Computed values

Within r2SCAN + spin-orbit coupling, hole transport in hexagonal InMo3Te3 in No. 176 (remark: The undoped crystal's own electrons and holes change the coefficient by 10 μV/K or more up to 10²⁰ per cm³ at 300 K, up to 10²⁰ at 600 K and up to 10²⁰ at 900 K, and the second set's often at heavier doping and lower temperature too. Those values, of which some even have their sign reversed, hang on the overlap, and on giving electrons and holes the same relaxation time. r2SCAN can close a real gap) is found to have an absolute Seebeck coefficient S(T = 900 K) at doping level N = 1e+18 cm⁻³ of -6 uV/K, an absolute Seebeck coefficient S(T = 900 K) at doping level N = 1e+19 cm⁻³ of -6 uV/K, an absolute Seebeck coefficient S(T = 900 K) at doping level N = 1e+20 cm⁻³ of -6 uV/K and an absolute Seebeck coefficient S(T = 900 K) at doping level N = 1e+21 cm⁻³ of -19 uV/K.

Electrons in Na3Ga(HPO4)(PO4)(OH) in C2/m was studied in r2SCAN + spin-orbit coupling, where its absolute Seebeck coefficient S(T = 900 K) at doping level N = 1e+18 cm⁻³ equals -547 uV/K, its absolute Seebeck coefficient S(T = 900 K) at doping level N = 1e+19 cm⁻³ equals -350 uV/K and its absolute Seebeck coefficient S(T = 900 K) at doping level N = 1e+20 cm⁻³ equals -166 uV/K.

Within r2SCAN + spin-orbit coupling, hole transport in rhombohedral O12WY6 in No. 148 is found to have an absolute Seebeck coefficient S(T = 900 K) at doping level N = 1e+18 cm⁻³ of 846 uV/K, an absolute Seebeck coefficient S(T = 900 K) at doping level N = 1e+19 cm⁻³ of 648 uV/K, an absolute Seebeck coefficient S(T = 900 K) at doping level N = 1e+20 cm⁻³ of 450 uV/K and an absolute Seebeck coefficient S(T = 900 K) at doping level N = 1e+21 cm⁻³ of 250 uV/K.

Within HSE06 + spin-orbit coupling, electrons as charge carriers in trigonal Bi4GeSTe6 in No. 164 is found to have an absolute Seebeck coefficient S(T = 900 K) at doping level N = 1e+19 cm⁻³ of -80 uV/K and an absolute Seebeck coefficient S(T = 900 K) at doping level N = 1e+20 cm⁻³ of -120 uV/K.

Electrons as charge carriers in wurtzite-stannite CdCu2S4Si was studied in HSE06 + spin-orbit coupling, where its absolute Seebeck coefficient S(T = 900 K) at doping level N = 1e+18 cm⁻³ equals -460 uV/K, its absolute Seebeck coefficient S(T = 900 K) at doping level N = 1e+19 cm⁻³ equals -266 uV/K and its absolute Seebeck coefficient S(T = 900 K) at doping level N = 1e+20 cm⁻³ equals -108 uV/K.

Within r2SCAN + spin-orbit coupling, electrons as charge carriers in monoclinic S2SnSr in No. 14 is found to have an absolute Seebeck coefficient S(T = 900 K) at doping level N = 1e+18 cm⁻³ of -631 uV/K, an absolute Seebeck coefficient S(T = 900 K) at doping level N = 1e+19 cm⁻³ of -433 uV/K, an absolute Seebeck coefficient S(T = 900 K) at doping level N = 1e+20 cm⁻³ of -243 uV/K and an absolute Seebeck coefficient S(T = 900 K) at doping level N = 1e+21 cm⁻³ of -96 uV/K.

Within HSE06 + spin-orbit coupling, hole transport in monoclinic CrLa2O6 in No. 15 is found to have an absolute Seebeck coefficient S(T = 900 K) at doping level N = 1e+18 cm⁻³ of 849 uV/K, an absolute Seebeck coefficient S(T = 900 K) at doping level N = 1e+19 cm⁻³ of 650 uV/K, an absolute Seebeck coefficient S(T = 900 K) at doping level N = 1e+20 cm⁻³ of 452 uV/K and an absolute Seebeck coefficient S(T = 900 K) at doping level N = 1e+21 cm⁻³ of 252 uV/K.

Holes in Ba2MgAs2 in Cmc21 was studied in r2SCAN + spin-orbit coupling (remark: The undoped crystal's own electrons and holes change the coefficient by 10 μV/K or more up to 10¹⁸ per cm³ at 900 K, and the second set's often at heavier doping and lower temperature too. Those values hang on the gap, and on giving electrons and holes the same relaxation time. r2SCAN usually makes a gap too narrow. HSE06 gives these bands a gap of 1.40 eV), where its absolute Seebeck coefficient S(T = 900 K) at doping level N = 1e+18 cm⁻³ equals 637 uV/K, its absolute Seebeck coefficient S(T = 900 K) at doping level N = 1e+19 cm⁻³ equals 451 uV/K, its absolute Seebeck coefficient S(T = 900 K) at doping level N = 1e+20 cm⁻³ equals 262 uV/K and its absolute Seebeck coefficient S(T = 900 K) at doping level N = 1e+21 cm⁻³ equals 109 uV/K.

Electrons as charge carriers in tetragonal Cd2P4SiSn in No. 82 was studied in HSE06 + spin-orbit coupling, where its absolute Seebeck coefficient S(T = 900 K) at doping level N = 1e+18 cm⁻³ equals -546 uV/K, its absolute Seebeck coefficient S(T = 900 K) at doping level N = 1e+19 cm⁻³ equals -360 uV/K, its absolute Seebeck coefficient S(T = 900 K) at doping level N = 1e+20 cm⁻³ equals -220 uV/K and its absolute Seebeck coefficient S(T = 900 K) at doping level N = 1e+21 cm⁻³ equals -116 uV/K.

Electrons in Mg6CdZnO8 in P4/mmm was studied in HSE06 + spin-orbit coupling, where its absolute Seebeck coefficient S(T = 900 K) at doping level N = 1e+18 cm⁻³ equals -481 uV/K, its absolute Seebeck coefficient S(T = 900 K) at doping level N = 1e+19 cm⁻³ equals -286 uV/K and its absolute Seebeck coefficient S(T = 900 K) at doping level N = 1e+20 cm⁻³ equals -116 uV/K.

Electrons as charge carriers in rhombohedral GeP2Se6 in No. 146 was studied in HSE06 + spin-orbit coupling, where its absolute Seebeck coefficient S(T = 900 K) at doping level N = 1e+18 cm⁻³ equals -493 uV/K, its absolute Seebeck coefficient S(T = 900 K) at doping level N = 1e+19 cm⁻³ equals -334 uV/K, its absolute Seebeck coefficient S(T = 900 K) at doping level N = 1e+20 cm⁻³ equals -191 uV/K and its absolute Seebeck coefficient S(T = 900 K) at doping level N = 1e+21 cm⁻³ equals -105 uV/K.

Within HSE06 + spin-orbit coupling, electrons in Cu2CdGeTe2Se2 in C2 is found to have an absolute Seebeck coefficient S(T = 900 K) at doping level N = 1e+18 cm⁻³ of -425 uV/K, an absolute Seebeck coefficient S(T = 900 K) at doping level N = 1e+19 cm⁻³ of -292 uV/K and an absolute Seebeck coefficient S(T = 900 K) at doping level N = 1e+20 cm⁻³ of -154 uV/K.

Hole transport in monoclinic LaO4Ta in No. 14 was studied in r2SCAN + spin-orbit coupling, where its absolute Seebeck coefficient S(T = 900 K) at doping level N = 1e+18 cm⁻³ equals 854 uV/K, its absolute Seebeck coefficient S(T = 900 K) at doping level N = 1e+19 cm⁻³ equals 656 uV/K, its absolute Seebeck coefficient S(T = 900 K) at doping level N = 1e+20 cm⁻³ equals 458 uV/K and its absolute Seebeck coefficient S(T = 900 K) at doping level N = 1e+21 cm⁻³ equals 262 uV/K.

Within HSE06 + spin-orbit coupling, holes in CaSn2O4 in Imma is found to have an absolute Seebeck coefficient S(T = 900 K) at doping level N = 1e+18 cm⁻³ of 698 uV/K, an absolute Seebeck coefficient S(T = 900 K) at doping level N = 1e+19 cm⁻³ of 500 uV/K, an absolute Seebeck coefficient S(T = 900 K) at doping level N = 1e+20 cm⁻³ of 305 uV/K and an absolute Seebeck coefficient S(T = 900 K) at doping level N = 1e+21 cm⁻³ of 127 uV/K.

Holes in Mg3HgTe4 in P-43m was studied in r2SCAN + spin-orbit coupling, where its absolute Seebeck coefficient S(T = 900 K) at doping level N = 1e+18 cm⁻³ equals 681 uV/K, its absolute Seebeck coefficient S(T = 900 K) at doping level N = 1e+19 cm⁻³ equals 484 uV/K, its absolute Seebeck coefficient S(T = 900 K) at doping level N = 1e+20 cm⁻³ equals 290 uV/K and its absolute Seebeck coefficient S(T = 900 K) at doping level N = 1e+21 cm⁻³ equals 124 uV/K.

Within r2SCAN + spin-orbit coupling, hole transport in hexagonal HfS2 in No. 194 (remark: The undoped crystal's own electrons and holes change the coefficient by 10 μV/K or more up to 10¹⁸ per cm³ at 900 K, and the second set's often at heavier doping and lower temperature too. Those values hang on the gap, and on giving electrons and holes the same relaxation time. r2SCAN usually makes a gap too narrow. HSE06 gives these bands a gap of 1.82 eV) is found to have an absolute Seebeck coefficient S(T = 900 K) at doping level N = 1e+18 cm⁻³ of 727 uV/K, an absolute Seebeck coefficient S(T = 900 K) at doping level N = 1e+19 cm⁻³ of 540 uV/K, an absolute Seebeck coefficient S(T = 900 K) at doping level N = 1e+20 cm⁻³ of 342 uV/K and an absolute Seebeck coefficient S(T = 900 K) at doping level N = 1e+21 cm⁻³ of 149 uV/K.

Within HSE06 + spin-orbit coupling, hole transport in rhombohedral ordered Hg0.5Zn0.5O in No. 166 is found to have an absolute Seebeck coefficient S(T = 900 K) at doping level N = 1e+18 cm⁻³ of 847 uV/K, an absolute Seebeck coefficient S(T = 900 K) at doping level N = 1e+19 cm⁻³ of 648 uV/K, an absolute Seebeck coefficient S(T = 900 K) at doping level N = 1e+20 cm⁻³ of 450 uV/K and an absolute Seebeck coefficient S(T = 900 K) at doping level N = 1e+21 cm⁻³ of 253 uV/K.

Within HSE06 + spin-orbit coupling, electrons as charge carriers in monoclinic KLiO5Si2 in No. 4 is found to have an absolute Seebeck coefficient S(T = 900 K) at doping level N = 1e+18 cm⁻³ of -548 uV/K, an absolute Seebeck coefficient S(T = 900 K) at doping level N = 1e+19 cm⁻³ of -352 uV/K and an absolute Seebeck coefficient S(T = 900 K) at doping level N = 1e+20 cm⁻³ of -167 uV/K.

Electrons as charge carriers in perovskite O3ScY was studied in HSE06 + spin-orbit coupling, where its absolute Seebeck coefficient S(T = 900 K) at doping level N = 1e+18 cm⁻³ equals -866 uV/K, its absolute Seebeck coefficient S(T = 900 K) at doping level N = 1e+19 cm⁻³ equals -667 uV/K, its absolute Seebeck coefficient S(T = 900 K) at doping level N = 1e+20 cm⁻³ equals -469 uV/K and its absolute Seebeck coefficient S(T = 900 K) at doping level N = 1e+21 cm⁻³ equals -271 uV/K.

Within r2SCAN + spin-orbit coupling, hole transport in tetragonal ordered Cd0.5Zn0.5S in No. 122 is found to have an absolute Seebeck coefficient S(T = 900 K) at doping level N = 1e+18 cm⁻³ of 745 uV/K, an absolute Seebeck coefficient S(T = 900 K) at doping level N = 1e+19 cm⁻³ of 547 uV/K, an absolute Seebeck coefficient S(T = 900 K) at doping level N = 1e+20 cm⁻³ of 350 uV/K and an absolute Seebeck coefficient S(T = 900 K) at doping level N = 1e+21 cm⁻³ of 166 uV/K.

Hole transport in tetragonal Ca4GeP4 in No. 137 was studied in HSE06 + spin-orbit coupling, where its absolute Seebeck coefficient S(T = 900 K) at doping level N = 1e+18 cm⁻³ equals 155 uV/K, its absolute Seebeck coefficient S(T = 900 K) at doping level N = 1e+19 cm⁻³ equals 495 uV/K, its absolute Seebeck coefficient S(T = 900 K) at doping level N = 1e+20 cm⁻³ equals 316 uV/K and its absolute Seebeck coefficient S(T = 900 K) at doping level N = 1e+21 cm⁻³ equals 139 uV/K.

Within HSE06 + spin-orbit coupling, hole transport in antifluorite Na2S in No. 225 is found to have an absolute Seebeck coefficient S(T = 900 K) at doping level N = 1e+18 cm⁻³ of 906 uV/K, an absolute Seebeck coefficient S(T = 900 K) at doping level N = 1e+19 cm⁻³ of 708 uV/K, an absolute Seebeck coefficient S(T = 900 K) at doping level N = 1e+20 cm⁻³ of 510 uV/K and an absolute Seebeck coefficient S(T = 900 K) at doping level N = 1e+21 cm⁻³ of 312 uV/K.

Within HSE06 + spin-orbit coupling, electrons as charge carriers in triclinic ClLuMoO4 in No. 2 is found to have an absolute Seebeck coefficient S(T = 900 K) at doping level N = 1e+18 cm⁻³ of -728 uV/K, an absolute Seebeck coefficient S(T = 900 K) at doping level N = 1e+19 cm⁻³ of -530 uV/K, an absolute Seebeck coefficient S(T = 900 K) at doping level N = 1e+20 cm⁻³ of -334 uV/K and an absolute Seebeck coefficient S(T = 900 K) at doping level N = 1e+21 cm⁻³ of -155 uV/K.

Within r2SCAN + spin-orbit coupling, hole transport in monoclinic F7InSr2 in No. 14 (remark: The holes are so heavy that they may hop rather than move in bands, which the calculation assumes) is found to have an absolute Seebeck coefficient S(T = 900 K) at doping level N = 1e+18 cm⁻³ of 912 uV/K, an absolute Seebeck coefficient S(T = 900 K) at doping level N = 1e+19 cm⁻³ of 714 uV/K, an absolute Seebeck coefficient S(T = 900 K) at doping level N = 1e+20 cm⁻³ of 516 uV/K and an absolute Seebeck coefficient S(T = 900 K) at doping level N = 1e+21 cm⁻³ of 318 uV/K.

Electrons as charge carriers in CCaO3-IIIb was studied in r2SCAN + spin-orbit coupling, where its absolute Seebeck coefficient S(T = 900 K) at doping level N = 1e+18 cm⁻³ equals -801 uV/K, its absolute Seebeck coefficient S(T = 900 K) at doping level N = 1e+19 cm⁻³ equals -602 uV/K, its absolute Seebeck coefficient S(T = 900 K) at doping level N = 1e+20 cm⁻³ equals -404 uV/K and its absolute Seebeck coefficient S(T = 900 K) at doping level N = 1e+21 cm⁻³ equals -210 uV/K.

Electrons as charge carriers in hexagonal OZr was studied in r2SCAN + spin-orbit coupling (remark: The undoped crystal's own electrons and holes change the coefficient by 10 μV/K or more up to 10²⁰ per cm³ at 300 K, up to 10²⁰ at 600 K and up to 10²⁰ at 900 K, and the second set's often at heavier doping and lower temperature too. Those values, of which some even have their sign reversed, hang on the overlap, and on giving electrons and holes the same relaxation time. r2SCAN can close a real gap. HSE06 gives these bands no gap), where its absolute Seebeck coefficient S(T = 900 K) at doping level N = 1e+18 cm⁻³ equals 2 uV/K, its absolute Seebeck coefficient S(T = 900 K) at doping level N = 1e+19 cm⁻³ equals -1 uV/K, its absolute Seebeck coefficient S(T = 900 K) at doping level N = 1e+20 cm⁻³ equals -23 uV/K and its absolute Seebeck coefficient S(T = 900 K) at doping level N = 1e+21 cm⁻³ equals -85 uV/K.

Within HSE06 + spin-orbit coupling, electrons as charge carriers in monoclinic LaS6Sc3 in No. 11 is found to have an absolute Seebeck coefficient S(T = 900 K) at doping level N = 1e+18 cm⁻³ of -589 uV/K, an absolute Seebeck coefficient S(T = 900 K) at doping level N = 1e+19 cm⁻³ of -391 uV/K, an absolute Seebeck coefficient S(T = 900 K) at doping level N = 1e+20 cm⁻³ of -199 uV/K and an absolute Seebeck coefficient S(T = 900 K) at doping level N = 1e+21 cm⁻³ of -52 uV/K.

Hole transport in cubic K2O3Sn2 was studied in r2SCAN + spin-orbit coupling, where its absolute Seebeck coefficient S(T = 900 K) at doping level N = 1e+18 cm⁻³ equals 473 uV/K, its absolute Seebeck coefficient S(T = 900 K) at doping level N = 1e+19 cm⁻³ equals 279 uV/K and its absolute Seebeck coefficient S(T = 900 K) at doping level N = 1e+20 cm⁻³ equals 117 uV/K.

Electrons as charge carriers in monoclinic Ba2Cu2HfS5 in No. 12 was studied in r2SCAN + spin-orbit coupling (remark: The undoped crystal's own electrons and holes change the coefficient by 10 μV/K or more up to 10¹⁹ per cm³ at 600 K and up to 10¹⁹ at 900 K, and the second set's often at heavier doping and lower temperature too. Those values hang on the gap, and on giving electrons and holes the same relaxation time. r2SCAN usually makes a gap too narrow. HSE06 gives these bands a gap of 1.07 eV), where its absolute Seebeck coefficient S(T = 900 K) at doping level N = 1e+18 cm⁻³ equals -128 uV/K, its absolute Seebeck coefficient S(T = 900 K) at doping level N = 1e+19 cm⁻³ equals -229 uV/K, its absolute Seebeck coefficient S(T = 900 K) at doping level N = 1e+20 cm⁻³ equals -231 uV/K and its absolute Seebeck coefficient S(T = 900 K) at doping level N = 1e+21 cm⁻³ equals -71 uV/K.

Within r2SCAN + spin-orbit coupling, holes in monoclinic NaSbS2 in C2/c is found to have an absolute Seebeck coefficient S(T = 900 K) at doping level N = 1e+18 cm⁻³ of 545 uV/K, an absolute Seebeck coefficient S(T = 900 K) at doping level N = 1e+19 cm⁻³ of 358 uV/K, an absolute Seebeck coefficient S(T = 900 K) at doping level N = 1e+20 cm⁻³ of 182 uV/K and an absolute Seebeck coefficient S(T = 900 K) at doping level N = 1e+21 cm⁻³ of 92 uV/K.

Electrons as charge carriers in cubic BaH6IrNa in No. 216 was studied in HSE06 + spin-orbit coupling, where its absolute Seebeck coefficient S(T = 900 K) at doping level N = 1e+18 cm⁻³ equals -683 uV/K, its absolute Seebeck coefficient S(T = 900 K) at doping level N = 1e+19 cm⁻³ equals -485 uV/K, its absolute Seebeck coefficient S(T = 900 K) at doping level N = 1e+20 cm⁻³ equals -289 uV/K and its absolute Seebeck coefficient S(T = 900 K) at doping level N = 1e+21 cm⁻³ equals -117 uV/K.

Within r2SCAN + spin-orbit coupling, holes in Ag2MgSnTe4 in I-4 (remark: The undoped crystal's own electrons and holes change the coefficient by 10 μV/K or more up to 10¹⁸ per cm³ at 600 K and up to 10¹⁹ at 900 K, and the second set's often at heavier doping and lower temperature too. Those values, of which some even have their sign reversed, hang on the gap, and on giving electrons and holes the same relaxation time. r2SCAN usually makes a gap too narrow. HSE06 gives these bands a gap of 0.89 eV) is found to have an absolute Seebeck coefficient S(T = 900 K) at doping level N = 1e+18 cm⁻³ of -16 uV/K, an absolute Seebeck coefficient S(T = 900 K) at doping level N = 1e+19 cm⁻³ of 354 uV/K, an absolute Seebeck coefficient S(T = 900 K) at doping level N = 1e+20 cm⁻³ of 250 uV/K and an absolute Seebeck coefficient S(T = 900 K) at doping level N = 1e+21 cm⁻³ of 105 uV/K.